Simulation summary

At the r²SCAN+SOC level, CdMgPtSb (space group F$\bar{4}$3m, No. 216) shows a cell volume of 316.0 Å³ and a number of formula units Z of 4.
At the PBEsol level, Tl$_{2}$SnFCl$_{5}$ (space group I4mm, No. 107) shows a volume of the unit cell (18 atoms) of 462.9 Å³.
According to PET-MAD-S 1.6 (machine-learned potential), InAu$_{2}$Bi (space group P$\bar{6}$m2, No. 187) has a unit cell volume (4 atoms) of 95.65 Å³ and a volume per atom of 23.91 Å³.
At the PBE+D3(BJ) level, CsTlCl$_{3}$ (space group Pm$\bar{3}$m, No. 221) shows a unit cell volume (Z = 1) of 168.3 Å³.